Task: estimate the r2SCAN+rVV10 result for Sm(NH2SO3)3·H2O (P-1) (remark: 4f levels left out).
Answer: calculated smallest direct gap 5.81 eV

Task: estimate the GGA-PBEsol result for Ti₃Si₅Ge (C2, #5).
Answer: K0 150 GPa

Task: estimate the r²SCAN result for Ba₃BiIr₂O₉ (C2/c, #15).
Answer: net magnetic moment μ 0.00 μB/atom

Task: estimate the MACE-MPA-0 (machine-learned potential) result for KRhSe₂ (P3̄m1, #164).
Answer: arithmetic mean of the Voigt and Reuss shear moduli 21.80 GPa, VRH-averaged elastic modulus E 56.66 GPa, C11 92.38 GPa, C12 36.42 GPa, C13 25.74 GPa and C33 69.94 GPa